When UP2O6F2 (P-3m1) is calculated with r²SCAN+rVV10, the NN P–O separation is 1.51 angstrom, the NN P–F separation is 1.56 angstrom and the NN U–O separation is 2.24 angstrom. When MgAg3Au4 (I4/mmm) is calculated with DFT-r2SCAN, the Mg-site Vzz is -0.28 ×10²¹ V/m², the ηQ(Mg) is 0.00, the absolute value of the nuclear quadrupole coupling constant of magnesium is 1.34 MHz and the highest zero-field quadrupole resonance frequency of the Mg nuclei is 0.401 MHz. We ran DFT-r2SCAN on KBiBeF6 (P21/m) and found that its b-axis hole effective mass is 5.3 m₀, its hole effective mass mh* at 17° to the [101] axis is 6.8 m₀ and its hole effective mass mh* at 11° to the [10−1] axis is 17 m₀. When C7H4BrNS (P21) is calculated with rVV10, the volume is 12 A^3/atom. We ran r²SCAN+rVV10 on Y4BCl5 (C2/m) and found that its mean Bader effective charge QB of Y is 1.70 e, its mean Bader effective charge QB of B is -2.62 e and its mean Bader effective charge QB of Cl is -0.84 e. We ran DFT-r2SCAN on W8Mo (I4/mmm) and found that its number of electrons in occupied 5d states per W atom is 4.9, its occupied W 5d band centre relative to EF is -3.25 eV, its number of electrons in occupied 4d states per Mo atom is 5.2 and its occupied Mo 4d band centre relative to EF is -3.14 eV. We ran DFT-r2SCAN on CoNi3 (I4/mmm) and found that its plasma frequency is 6.74 eV, its Fermi-surface rms average of vF is 3.94 ×10⁵ m/s, its ρ0 × λ is 5.87 ×10⁻¹⁶ Ω m², its ħω_p,min is 6.48 eV, its maximum plasma energy ħω_p is 6.87 eV and its ρ0λ along the best axis is 5.47 ×10⁻¹⁶ Ω m². We ran DFT-r2SCAN on Ba2Ti6O11N2 (Cm) (remark: signs depend on the cell's orientation) and found that its piezoelectric stress coefficient e31 is 0.47 C m⁻², its piezoelectric stress coefficient e32 is 0.36 C m⁻², its piezoelectric stress coefficient e33 is 0.46 C m⁻² and its piezoelectric stress coefficient e35 is 0.01 C m⁻². We ran HSE06 + spin-orbit coupling on Ga2GeSe (I-42d) and found that its intrinsic σ/τ at 900 K is 0.0051 ×10¹⁸ per Ω m s. We ran LDA (VWN) on BaSnF6 (R-3m) and found that its calculated direct band gap is 4.990 eV. We ran r²SCAN+rVV10 on ErBr3 (C2/m) and found that its average electron effective mass is 0.98 m₀. When Pd5Pt (P4/mmm) is calculated with DFT-PBEsol, the lowest optical phonon frequency at Γ (imaginary shown as negative) is 64.92 cm⁻¹. We ran DFT-r2SCAN on TiNb3Ga2C2 (P3m1) and found that its 450 nm reflectance is 50 %, its 550 nm reflectance is 47 %, its 633 nm reflectance is 48 % and its 650 nm reflectance is 49 %. When La2Ni (P-62m) is calculated with DFT-r2SCAN, the lightness (L*) is 81, the CIE 1976 a* coordinate is -2, the color parameter b* is 3 and the C* value in CIELAB color space is 4. We ran DFT-HSE06 on Cr3(P2O7)2 (P-1) and found that its calculated energy band gap is 2.6 eV. We ran DFT-HSE06 on ordered SrSe0.5S0.5 (P4/nmm) and found that its calculated energy band gap is 3.1 eV.